DFT results

ordered ScTe₀.₂₅Se₀.₇₅ in Pm-3m | r²SCAN (remark: doubtful: the cell and its end members may not have kept one structure) | energy of mixing from ScSe and ScTe in the Fm-3m structure 54.22 meV/atom